Within r²SCAN, GeSiO4 (space group P3121) is found to have a cell volume of 234.9 Å³, a number of atoms in the cell of 18 and a volume per atom of 13.05 Å³.
Within r2SCAN+D3(BJ), TiP2O6F2 (space group P-3m1, #164) is found to have a cell volume (Z = 1) of 136.9 Å³.
Within rev-vdW-DF2, HfTi2S4Se2 (space group P-3m1, #164) is found to have a cell volume (9 atoms) of 187.6 Å³.
the Ag-In compound Ag7In (space group Fmmm, #69) was studied in HSE, where its cell volume equals 581.6 Å³ and its number of atoms in the cell equals 32.